DFT results

Calculations on La2Sc2O (space group P4/mmm) with DFT-r2SCAN yield a volume of 24 Å³ per atom.
Calculations on Co₂MnSi (111) on Sb (0001) with r2SCAN+rVV10 yield a work of separation of 2.39 J/m², a shortest distance across of 2.54 Å and a contact potential of -0.72 eV.
With r2SCAN+rVV10, we obtain for C14H10N2O (space group P-1) a volume of 10 Å³ per atom.
Calculations on a Si dopant on an As site (Si(As)) in As₂BaO₆ (space group C2/c) (Wyckoff 4e, x = 0, y = 0.53, z = 0.25) with r2SCAN with HSE06 band edges (remark: further charges may be stable) yield a unpaired electrons (charge 0) of 1 and a unpaired electrons (charge -1) of 0.00.
Measurements on MgO (halite, Fm-3m) find a bulk modulus of 162 GPa. With DFT-r2SCAN, we obtain for MgO (magnesia) (space group P6₃/mmc) a bulk modulus of 165 GPa.
With r2SCAN+U, we obtain for LaLiNp₂O₈ (space group Cmmm) a mean Bader charge (Li) of 0.93 e, a mean Bader charge (La) of 2.23 e, a mean Bader charge (Np) of 2.83 e and a mean Bader charge (O) of -1.10 e.
Calculations on As₃B₂BiIn₂ (space group Fmm2) with RPA@r2SCAN yield an energy of formation of 0.3 eV per atom.
With DFT-r2SCAN, we obtain for Ge₅La₅Pd₂ (space group C2/m) an electrons per atom (filled shells, Ge 4s) of 1.4, a band centre from the Fermi level (filled shells, Ge 4s) of -7.94 eV, an electrons per atom (filled shells, Ge 4p) of 2.9 and a band centre from the Fermi level (filled shells, Ge 4p) of -1.76 eV.
Calculations on Zr2CoRu (space group P4/mmm) with DFT-r2SCAN yield a site moments (Zr) of -0.10 μB, a site moments (Co) of 1.53 μB and a site moments (Ru) of 0.06 μB.
With r2SCAN+U, we obtain for AgBr₅NaPu (space group C2/c) a mean Bader charge (Na) of 0.89 e, a mean Bader charge (Ag) of 0.52 e, a mean Bader charge (Pu) of 1.95 e and a mean Bader charge (Br) of -0.67 e.
With DFT-r2SCAN, we obtain for Ba₃MoN₃ (space group R-3) (remark: the magnetic order is undecided) a net moment of 0.0 μB per atom.
With DFT-r2SCAN, we obtain for Rb3La2AuS4 (space group P2/m) a computed band gap of 1.2 eV.
Calculations on LaPt₃Sn (space group I4mm) with DFT-r2SCAN yield a unscreened plasma energy of free electrons of 3.80 eV, a least unscreened plasma energy over polarisations of 3.70 eV, a lowest plasmon of 11.90 eV, a plasmonic quality −ε1/ε2 at 633 nm of 0.02, a sunlight absorbed by an opaque piece of 43 % and a daylight through a 10 nm film of 25 %.
With DFT-r2SCAN, we obtain for AmB₂Pt₆ (space group P6/mmm) a states at the Fermi level of 0.57 per eV per atom.
Calculations on Hf₃NiRu₂ (space group I4/mmm) (ordered, space group I4/mmm, 67% unlike pairs) with DFT-r2SCAN yield a density of 13.29 g/cm³, a mean distance to the nearest neighbour of 2.779 Å, a lattice constant a of 4.538 Å and a lattice constant c of 19.32 Å.
Calculations on GdLa₂O₃ (space group P-3m1) with DFT-r2SCAN yield an energy of formation of -3.0 eV per atom.